Computed values

[r²SCAN+D3(BJ)-ATM] NbSi5C6 [P3m1]: unit cell volume = 130.8 Å³, number of atoms in the cell = 12
[DFT (PBEsol)] vanadium trioxide (V2O3) [Ia-3]: unit cell volume (80 atoms) = 800.3 Å³
[DFT (PBEsol)] TiTaSi4 [F222]: unit cell volume = 336.9 Å³, number of atoms in the cell = 24, volume per atom = 14.04 Å³
[GFN1-xTB (tight binding)] InGaN2 [P-4m2]: unit cell volume = 59.33 Å³, number of formula units Z = 1, volume per atom = 14.83 Å³
[DFT (r2SCAN)] BiI3-type iron trichloride: unit cell volume (hexagonal axes) = 585.1 Å³, number of formula units Z = 6, volume per atom = 24.38 Å³
[DFT (r2SCAN)] radium lanthanum zinc telluride RaLa2ZnTe5 [I4/mcm]: unit cell volume (Z = 4) = 1230 Å³
[AM05] silver aluminum diselenide (AgAlSe2) [P42/m]: unit cell volume = 235.8 Å³, number of atoms in the cell = 8
[DFT (r2SCAN)] TiSiN2O [Cc]: unit cell volume = 281.6 Å³, number of formula units Z = 4, volume per atom = 14.08 Å³